We ran r2SCAN on trigonal Co4NiPd [P3m1] and found that its unit cell volume is 69.13 Å³ and its number of atoms in the cell is 6. When ullmannite-type BiIrTe is calculated with PET-OMAD-S (machine-learned potential), the unit cell volume (Z = 4) is 278.8 Å³ and the volume per atom is 23.23 Å³.